Calculated properties

When nickel replacing lutetium in NaLuS₂ (sodium lutetium sulfide) (#166) is calculated with r2SCAN with HSE06 band edges, the number of unpaired electrons per defect of charge +1 is 0.00, the number of unpaired electrons per defect of charge 0 is 1, the number of unpaired electrons per defect of charge -1 is 2 and the number of unpaired electrons per defect of charge -2 is 1.
When a sheet of VOF3 (Cmc21) (1 layer) is calculated with PET-OMAD-S+D3(BJ) (machine-learned potential), the cleaving energy is 0.23 J/m^2.
When BaSrZnP2 (Cmc21) is calculated with r2SCAN+rVV10 and r2SCAN, the maximum thickness-shear electromechanical coupling coefficient k² is 27.0 %, the highest e31,f under substrate clamping is 1.74 C/m² and the largest piezoelectric energy harvesting (PEH) figure of merit is 15.4 GPa.
When COTe (R3m) (at 2 GPa) is calculated with PBEsol+D3 (remark: without LO-TO splitting), the highest phonon wavenumber at q = 0 (without LO–TO splitting) is 1922 cm-1.
When LiMgRhH₆ (#216) is calculated with HSE06+BSE, the excitation energy of the lowest-lying bright excitonic state is 4.096 eV and the refractive index at 589 nm including excitonic effects is 2.382.
When CoSi₂N₂S₂ (#12) (under 2 GPa) is calculated with rVV10 (remark: without LO-TO splitting), the highest phonon wavenumber at q = 0 (without LO–TO splitting) is 904 cm-1.
We ran r2SCAN on ZrCo₂B₂ (#139) and found that its N_4d(EF) of Zr in states/(eV·Zr atom) is 0.41, its N_3d(EF) of Co in states/(eV·Co atom) is 0.45 and its N_2p(EF) of B in states/(eV·B atom) is 0.12.
We ran PET-OMat-S (machine-learned potential) on Hf₅Ru₄In (#123) and found that its bulk elastic modulus is 143 GPa.